Crystal, Space group, Theory, Remark, Result
intermetallic Cu2AuZn2, C2/m, r2SCAN meta-GGA, -, shear modulus of elasticity 39.3 GPa; tensile modulus 108 GPa; Poisson coefficient 0.37; crystallographic density Dx 11.1 g/cm^3; bulk modulus under hydrostatic loading 138 GPa; universal anisotropy index (5G_V/GR + KV/KR − 6) 3.0
cesium potassium neptunium fluoride (CsKNpF6), P-31c, r2SCAN+U, -, size of the K NMR quadrupolar coupling CQ 2.25 MHz; frequency of the uppermost K NQR line 1.13 MHz; F-site Vzz 2.88 ×10²¹ V/m²; F-site field-gradient asymmetry parameter 0.12
Ag2HgSiOTe3, Cm, HSE06 hybrid DFT, -, calculated Eg (direct) 1.333 eV
MoMnCo2, P42/mmc, r2SCAN meta-GGA, -, crystallographic density Dx 8.96 g/cm^3; decomposition energy ΔEd (compound minus competing phases) 238 meV per atom; E_coh 4.45 eV/atom; total DOS at the Fermi energy 0.66 per eV per atom
zinc iron selenide (ZnFeSe2), R3m, HSEsol, the magnetic order is undecided, site magnetic moment (max.) 3.45 Bohr magnetons; saturation magnetic polarisation Js 0.00 T; magnetic energy difference ΔE = E_other − EFM (lowest-energy other order) -78 meV per magnetic atom
"amorphous SiO2–GeO2–MgO (56 mol% SiO2, 24 mol% GeO2, 20 mol% MgO)", -, r2SCAN+rVV10, a learned potential made the glass, mean Born effective charge of germanium 3.23 e; mean Born effective charge of magnesium 2.03 e; mean Born effective charge of oxygen -1.65 e; mean Born effective charge of silicon 3.21 e
sodium silver palladium oxide (Na4AgPd3O8), C2/m, r2SCAN meta-GGA, -, V/N 11.9 A^3/atom
zirconium zinc phosphide (Zr2ZnP), P21/m, r2SCAN meta-GGA, -, (ρλ)_max (worst transport axis) 43.2 ×10⁻¹⁶ Ω m²